compound & space group & method & result \\
\hline
Rb2CaH2F2 & I4/mmm & DFT (r2SCAN) & shortest Ca–H bond length 2.20 Å; shortest Ca–F bond length 2.24 Å; shortest Rb–F bond length 2.74 Å \\
Pd$_2$PtBi & Pmma, orthorhombic & DFT (r2SCAN) & minimum Pt–Pt interatomic distance 2.86 Å; shortest Pd–Bi bond length 2.87 Å; minimum Pd–Pd interatomic distance 2.87 Å; shortest Pd–Pt bond length 2.87 Å; shortest Pt–Bi bond length 2.87 Å \\
In$_2$GaCl$_3$ & P$\bar{1}$, triclinic & r2SCAN+rVV10 & shortest Ga–Cl bond length 2.55 Å; shortest In–Cl bond length 2.81 Å \\
La$_4$AsS$_2$ & Cmcm, orthorhombic & r2SCAN+rVV10 & shortest La–S bond length 2.83 Å; shortest La–As bond length 3.01 Å \\
CsVO$_3$ (cesium metavanadate) & Pbcm, orthorhombic & DFT (r2SCAN) & shortest V–O bond length 1.63 Å; shortest Cs–O bond length 3.10 Å \\
NiIrSn2 & Pnnm & DFT (r2SCAN) & shortest Ni–Ir bond length 2.64 Å; shortest Ni–Sn bond length 2.65 Å \\
RaCo$_3$V$_2$O$_8$(OH)$_2$ & R$\bar{3}$m, rhombohedral & r2SCAN+U & shortest O–H bond length 0.99 Å; shortest V–O bond length 1.67 Å; shortest Co–O bond length 1.98 Å; shortest Ra–O bond length 2.89 Å \\
La$_2$Ni$_{12}$Si$_7$ & P$\bar{6}$, hexagonal & DFT (r2SCAN) & shortest Ni–Si bond length 2.20 Å; shortest La–Ni bond length 3.00 Å; shortest La–Si bond length 3.06 Å \\
SrYFe$_2$O$_6$ & Pmn2$_1$, orthorhombic & r2SCAN+U & shortest Fe–O bond length 1.94 Å; shortest Y–O bond length 2.29 Å; shortest Sr–O bond length 2.46 Å \\
K$_3$(HF)$_2$(HSO$_4$)(SO$_4$) & C2, monoclinic & DFT (r2SCAN) & shortest H–F bond length 1.00 Å; shortest H–O bond length 1.01 Å; shortest S–O bond length 1.46 Å; shortest K–O bond length 2.66 Å; shortest K–F bond length 2.73 Å \\
BaSr$_2$CaCu & P4/mmm, tetragonal & DFT (r2SCAN) & shortest Ca–Cu bond length 2.95 Å; shortest Sr–Cu bond length 3.09 Å; shortest Ba–Sr bond length 4.27 Å \\
Ca$_2$AgGe$_2$ & C2/m, monoclinic & DFT (r2SCAN) & minimum Ge–Ge interatomic distance 2.48 Å; shortest Ag–Ge bond length 2.63 Å; shortest Ca–Ge bond length 3.10 Å \\
CaPt$_2$In$_5$ & Immm, orthorhombic & DFT (r2SCAN) & shortest Pt–In bond length 2.66 Å; shortest Ca–Pt bond length 3.36 Å \\
Be2(BO3)(OH) & Pbca & DFT (r2SCAN) & shortest H–O bond length 0.97 Å; shortest B–O bond length 1.37 Å; shortest Be–O bond length 1.61 Å \\
ScMgAgIn & F$\bar{4}$3m, cubic & DFT (r2SCAN) & shortest Mg–Ag bond length 2.98 Å; shortest Mg–In bond length 2.98 Å; shortest Sc–Ag bond length 2.98 Å \\
TaPt$_{14}$Cu & P4/mmm, tetragonal & DFT (r2SCAN) & shortest Pt–Cu bond length 2.74 Å; minimum Pt–Pt interatomic distance 2.74 Å; shortest Ta–Pt bond length 2.74 Å \\
Sc$_3$Zr$_2$Sb$_3$ & P6$_3$/mcm, hexagonal & DFT (r2SCAN) & shortest Sc–Sb bond length 2.87 Å; minimum Zr–Zr interatomic distance 2.92 Å \\
K$_2$GeF$_4$ & Cmcm, orthorhombic & DFT (r2SCAN) & shortest Ge–F bond length 1.85 Å; shortest K–F bond length 2.66 Å \\
FrW3Cl9 & P-3 & r2SCAN+U+rVV10 & shortest W–Cl bond length 2.41 Å; shortest Fr–Cl bond length 3.55 Å \\
C$_{24}$H$_{24}$N$_2$O$_2$ & P$\bar{1}$, triclinic & r2SCAN+rVV10 & shortest H–N bond length 1.02 Å; shortest C–H bond length 1.08 Å; shortest C–O bond length 1.24 Å; minimum C–C interatomic distance 1.39 Å \\
NaCr$_5$S$_8$ & Cm, monoclinic & DFT (r2SCAN) & shortest Cr–S bond length 2.34 Å; shortest Na–S bond length 3.01 Å \\
Cs$_2$NpI$_5$Br & I4mm, tetragonal & r2SCAN+U & shortest Np–Br bond length 2.75 Å; shortest Np–I bond length 3.00 Å; shortest Cs–I bond length 4.19 Å \\
MgAm2VO6 & C2/m & r2SCAN+U & shortest V–O bond length 1.87 Å; shortest Mg–O bond length 2.03 Å; shortest Am–O bond length 2.37 Å \\
Hf$_3$NiPt$_2$GaAl$_2$ & Amm2, orthorhombic & DFT (r2SCAN) & shortest Ni–Al bond length 2.45 Å; shortest Ni–Ga bond length 2.48 Å; shortest Pt–Al bond length 2.69 Å; shortest Hf–Pt bond length 2.76 Å \\